First-principles data

Compound; Symmetry; System; experiment; Theory; Remark; ΔHf [eV/atom]
monoclinic Sn4O7; P2_1/c, no. 14; -; -; r²SCAN; -; -1.76
monoclinic SmAlSF4; Pm, no. 6; -; -; r²SCAN+rVV10; -; -3.63
trigonal Ba5Ta4O15; P-3m1, no. 164; -; -; r²SCAN+D3; -; -3.35
tetragonal BaMnCoP2; I-4m2, no. 119; -; -; r²SCAN; -; -0.83
TaV2C2; Cmc21; -; -; GGA-PBEsol; -; -0.53
monoclinic HfTi5C5; C2/m, no. 12; -; -; r²SCAN; -; -0.92
orthorhombic PtGeO; Pca2_1, no. 29; -; -; LAK; doubtful: it includes the strain energy of another functional's geometry; -1.01
tetragonal InTaO4; I4_1md, no. 109; -; -; DFT-LDA; doubtful: it includes the strain energy of another functional's geometry; -2.64
orthorhombic BiSn2Te4; Fdd2, no. 43; -; -; r²SCAN+rVV10; -; -0.19
orthorhombic In2Te3; Imm2, no. 44; -; In2Te3 (F-43m): formation enthalpy = -47 kcal/mol (298 K); PET-MAD (a learned potential that was trained on r²SCAN), at its own relaxed structure and not DFT's; -; -0.46
monoclinic Rh4Sn3Si; Pm, no. 6; -; -; r²SCAN; -; -0.52
orthorhombic TiNiRuIr; Pmmm, no. 47; -; -; r²SCAN; -; -0.51
Y4GeBiSe2; Imma; Imma order with 62% unlike pairs; -; GGA-PBEsol; -; -1.41
CrFe2Ir9; P-3m1; -; -; BLYP; doubtful: it includes the strain energy of another functional's geometry; -0.05
trigonal CoNiIr4Si4; P-3m1, no. 164; 1:1 superlattice; -; AM05; -; -0.64
tetragonal CuInBr4; I-4, no. 82; -; -; AM05; -; -0.72
tetragonal Tl5Te2Cl; I4/mcm, no. 140; -; formation enthalpy = -377.1 kJ/mol (298 K, EMF); r²SCAN+rVV10; -; -0.55
VReCo2B2; Pmn21; -; -; r²SCAN; -; -0.44
tetragonal Sr2Rh4ZnGa3; P-4m2, no. 115; -; -; r²SCAN; -; -0.67
orthorhombic VRh2Pt; Ama2, no. 40; -; -; r²SCAN; -; -0.47
monoclinic C11H13N5O4; P2_1, no. 4; -; -; r²SCAN+rVV10; -; -0.24
orthorhombic TaNbSiGe; Pmm2, no. 25; -; -; PET-MAD-S 1.6 (machine-learned potential); -; -0.25
rhombohedral RbCd4As2P; R-3m, no. 166; -; -; r²SCAN+rVV10; -; -0.31
monoclinic Ga2TeF4; P2_1, no. 4; -; -; r²SCAN+rVV10; -; -2.28
cubic La4AuAl12; Im-3m, no. 229; -; -; r²SCAN; -; -0.46
orthorhombic RbKPdBr4; Pmmm, no. 47; -; -; PET-OMAD-S+D3(BJ) (machine-learned potential); -; -1.36
Cd2HgSTe2; P3m1; -; -; GGA-PBEsol; -; -0.34
orthorhombic Hf3Rh6Zn2Ga; Immm, no. 71; -; -; r²SCAN+rVV10; doubtful: it includes the strain energy of another functional's geometry; -0.94
monoclinic Li2Rh2US6; C2/m, no. 12; -; -; r²SCAN; -; -1.20
tetragonal PdPtSn4; P4/mmm, no. 123; -; -; mBEEF; -; -0.53
triclinic NaAgAu2Br6; P1, no. 1; -; -; r²SCAN+rVV10; -; -0.49
rhombohedral CdSn2As2; R-3m, no. 166; -; -; HSE; -; -0.07